Calculated properties

Calculations on Fe4Ru8GaSi3 (space group R-3m) with r2SCAN meta-GGA yield a Drude plasma frequency of 3.64 eV, a r.m.s. Fermi speed of 3.12 ×10⁵ m/s, a ρ0 × λ of 13.4 ×10⁻¹⁶ Ω m², a lowest free-carrier plasma energy of 3.44 eV, a max. plasma freq. of 3.73 eV and a ρλ product along the best axis of 12.5 ×10⁻¹⁶ Ω m².
Calculations on cobalt platinum sulfide (CoPtS₄) (space group C2/m) with r²SCAN+rVV10 yield a Drude plasma frequency of 3.31 eV, a r.m.s. Fermi speed of 5.34 ×10⁵ m/s, a ρ0 × λ of 25.2 ×10⁻¹⁶ Ω m², a lowest free-carrier plasma energy of 2.47 eV, a max. plasma freq. of 3.87 eV and a ρλ product along the best axis of 18.2 ×10⁻¹⁶ Ω m².